Crystal & Symmetry & Theory & Result \\
\hline
CdPb$_2$Se$_2$Te & Imm2, No. 44 & DFT-PBEsol & volume of the unit cell (12 atoms) 337.6 Å³ \\
Pb4 S1 Se1 Sn2 Te4 & Cm, no. 8 & PET-OMat-S (machine-learned potential) & conventional cell volume 780.5 Å³; number of formula units Z 2; volume per atom 32.52 Å³ \\